DFT results

tetragonal La2Rh2Cd (No. 127) was studied in the RPA on formation and cohesion (on PBEsol's orbitals), where its RPA energy of formation ΔE_f equals -0.53 eV per atom.
LiCa2Ga (Fm-3m) was studied in the RPA on formation and cohesion (on PBEsol's orbitals), where its RPA energy of formation ΔE_f equals -0.27 eV per atom and its RPA cohesive energy equals 2.05 eV per atom.
hexagonal NbTcB (No. 189) was studied in the RPA on formation and cohesion (on PBEsol's orbitals), where its RPA energy of formation ΔE_f equals -0.62 eV per atom.
Within the RPA on formation and cohesion (on PBEsol's orbitals), trigonal SrZn2P2 (No. 164) is found to have a RPA energy of formation ΔE_f of -0.81 eV per atom and a RPA cohesive energy of 2.88 eV per atom.